Simulation summary

## In2Ag3Mg4 (C2/m)
r2SCAN results
Fermi-level density of states: 0.29 per eV per atom

## Ru2LuSi2 (I4/mmm)
r2SCAN results
Fermi-level density of states: 0.43 per eV per atom